## Pd2Si in Fm-3m, neutral Pd vacancy
r2SCAN with the RPA's correction results
Pd vacancy formation energy with RPA correction: 1.97 eV